DFT results

Calculations on B2 Ca2 O5 (P-1) with r2SCAN yield an effective mass of electrons of 0.55 m0. Calculations on HfRuTe (F-43m) with r2SCAN yield an E_above_hull of 65 meV atom⁻¹, a cohesion energy of 5.70 eV atom⁻¹, a ρ of 11.02 g/cm^3 and a formation enthalpy with spin-orbit coupling of -0.710 eV atom⁻¹. Calculations on Ag2 Ge1 S2 Se1 (Cmc21) with r2SCAN yield a band-gap shift per unit pressure of 33.2 meV/GPa, a calculated hydrostatic deformation potential of the gap (dE_g/dlnV) of -1.81 eV, a calculated dE_g^dir/d ln V of -1.75 eV and a B of 54.4 GPa. Calculations on TiFe2Ga intermetallic (Fm-3m) (under biaxial strain of -1.5% in the (001) plane) with PBEsol (remark: doubtful: the cells may differ in a second way, such as a distortion that only some of them made, so their differences needn't come from the stated change) yield a DOS near E_F (about ±0.2 eV) of 0.859 states/eV per atom. Calculations on CaP4 (P21/c) with HSE06 yield a mean atomic volume of 23.1 Å³ per atom. With vdW-DF3-opt1, we obtain for layered LiMoO2 (R-3m) (at 4 GPa) a mean atomic volume of 8.7 Å³ per atom. Calculations on Mg30AlTiO32 (magnesium aluminum titanium oxide) (P4/mmm) with r2SCAN+U yield a valence band edge splitting ΔE_v between spin channels of 5.24 eV and an E_CBM(opposite spin) − E_CBM of 0.11 eV. Calculations on BaSrZnS3 (barium strontium zinc sulfide) (Pnma) with HSE06 yield a calculated band-gap energy of 3.12 eV. Calculations on As2 B3 Ga1 N1 P1 (Cm) with GFN1-xTB (tight binding) (remark: without LO-TO splitting) yield a highest optical phonon frequency at Γ of 743 cm^-1. With r2SCAN, we obtain for VFe14Ge (vanadium iron germanide) (Cmmm) a bulk modulus K of 161 GPa. With r2SCAN, we obtain for Sr2Pd2Ga (Immm) a Sr 4d contribution to N(E_F) in states per eV per Sr atom of 0.34, a Pd 4d contribution to N(E_F) in states per eV per Pd atom of 0.18, a Ga 4s contribution to N(E_F) in states per eV per Ga atom of 0.037 and a Ga 4p contribution to N(E_F) in states per eV per Ga atom of 0.73. With r2SCAN with HSE06 band edges, we obtain for Nb on the Zr site (Nb_Zr) in ordered Hf0.75Zr0.25O2 (P-1) an acceptor ionization energy (0/-) of 4.27 eV. Calculations on Ti3C2 MXene (P63/mmc) with r2SCAN yield an average atomic basin volume of titanium from Bader analysis of 11.7 Å^3 and an average atomic basin volume of carbon from Bader analysis of 13.3 Å^3. With r2SCAN+U, we obtain for Mn2 Ni3 O24 P6 V1 (R3) a V_zz(V) of 0.81 ×10²¹ V/m², a V quadrupolar asymmetry parameter η_Q of 0.00, a size of the V NMR quadrupolar coupling C_Q of 1.02 MHz and a highest NQR transition frequency for V of 0.218 MHz. As measured, CaB2H8 (phase not stated) has a density of 1.069 g/cm³. Calculations on CaB2H8 (C2) with r2SCAN yield a ρ of 1.29 g/cm^3, a signed distance to the hull of all other phases (positive above) of 146 meV atom⁻¹ and a cohesion energy of 3.27 eV atom⁻¹. Calculations on YSc2AgO (P4/mmm) with r2SCAN yield a mean atomic volume of 18.4 Å³ per atom. Calculations on the (111) surface of YWO4 (Cmmm) (ending in O over O and YW) with r2SCAN+U yield a calculated E_g(surface) of 1.50 eV. With r2SCAN+rVV10, we obtain for C11H14Cl3NO3 (P21) a ⟨q_Bader⟩(C) of 0.25 e, a ⟨q_Bader⟩(H) of 0.19 e, a ⟨q_Bader⟩(O) of -1.24 e, a ⟨q_Bader⟩(N) of -1.18 e and a ⟨q_Bader⟩(Cl) of -0.19 e. Calculations on Sr3Au9In2 intermetallic (Immm) with r2SCAN yield an abs. cross section per particle volume (small sphere in water, 400–700 nm) of 28 μm²/μm³ and an abs. cross section per particle volume (small sphere in water, 700–1350 nm) of 4.1 μm²/μm³. Calculations on F1 Ho1 O3 Se1 (P21/c) with r2SCAN yield a high-frequency edge of the phonon DOS of 875 cm^-1, a highest zone-centre LO frequency of 875 cm^-1, a centroid of the phonon DOS of 333 cm^-1, a Debye temperature from the first moment of the phonon density of states of 639 K, a width of the largest phonon bandgap of 106 cm^-1 and a ZPE of 62.0 meV atom⁻¹. With r2SCAN+rVV10 with HSE06 band edges, we obtain for an interstitial H atom (H_i) in ordered Ba0.5Ca0.5Te2 (P4/nbm) (under the most favorable growth conditions for the defect) (remark: further charges may be stable) a defect formation energy at the valence band maximum (q = +1) of 1.95 eV and a defect formation energy at the valence band maximum (q = -1) of 2.22 eV. With PBEsol, we obtain for Al1 As1 Ga4 N4 (I-4m2) a lowest zone-center optical phonon frequency (negative if imaginary) of 70.01 cm^-1. With PBEsol, we obtain for BaTiBi2 intermetallic (Cmcm) a mean atomic volume of 32.2 Å³ per atom. Calculations on YPd3Ga2 intermetallic (P6/mmm) with r2SCAN yield a g(E_F) of 0.53 per eV per atom.